r²SCAN+rVV10 with HSE06 band edges gives the V(110)/orthorhombic perovskite BaTiO₃(100) contact, lattice match 2 (remark: this method failed a lab check: a barrier's change between two metals on one substrate) an Ec − EF at the interface of 0.162 eV and an EF − Ev at the interface of 3.35 eV.

r²SCAN with spin–orbit coupling predicts that tetragonal PtRhFeTi (space group I-4m2, no. 119) has a magnetization due to electron spin of 0.63 T.